Calculated properties

1. CdZnNCl (Pnma): r2SCAN unit cell volume 312.3 Å³, number of atoms in the cell 16